Simulation summary

tetragonal YFe4Co4Ni4 (I4/mmm) was studied in r²SCAN, where its excess volume of the spin-polarised over the non-spin-polarised state equals 7.13 % and its degree of lattice deformation between the magnetic and nonmagnetic structures equals 1.64 %.